Simulation summary

| crystal | symmetry | theory | result |
|---|---|---|---|
| TaAu | Pm-3m | PBEsol | density of states within about 0.4 eV of the Fermi level 1.168 states/eV per atom; highest zone-centre vibration of the computed cell 112.3 cm⁻¹; energy of mixing from Ta and Au in the Im-3m structure 156.4 meV/atom |
| orthorhombic BaSiO$_3$ | - | HSE06 | theoretical least direct gap 6.50 eV |